Q: What does derived from AMSET without the carriers' screening of phonons (r²SCAN's bands fitted to HSE06's, with spin-orbit coupling), and from the phonons' Boltzmann equation (r²SCAN) give for ZnNa2O2 (P21/c)?
A: The maximum n-type thermoelectric figure of merit at 600 K (κ_L scaled from 300 K) is 0.0554.